| Compound | Space group | Theory | Result |
|---|---|---|---|
| monoclinic LaIrO4 | P2_1/c | r²SCANh | unit cell volume (24 atoms) 316.3 Å³ |
| Sb3Ga3P2As4 | Cm | optB88-vdW | conventional cell volume 614.9 Å³; number of formula units Z 2 |
| InAlSe3 | R32 | PBE | unit cell volume (hexagonal axes) 715.1 Å³; number of formula units Z 6 |
| Co3Ni4Pt | P-6m2 | r2SCAN | unit cell volume 90.72 Å³; number of formula units Z 1; volume per atom 11.34 Å³ |
| orthorhombic MgAlInSe4 | Imma | PBEsol | unit-cell volume 667.7 Å³; number of atoms in the cell 28 |
| inverse spinel NiFe2O4 | Imma | vdW-DF2 | volume of the conventional unit cell (28 atoms) 307.2 Å³; volume per atom 10.97 Å³ |
| tetragonal PdCu2Ag | P4/mmm | PET-OMAD-S (machine-learned potential) | conventional cell volume (4 atoms) 53.92 Å³ |
| tetragonal In2GaNAs2 | I-4m2 | PET-MAD-S 1.6 (machine-learned potential) | unit cell volume (Z = 2) 261.4 Å³ |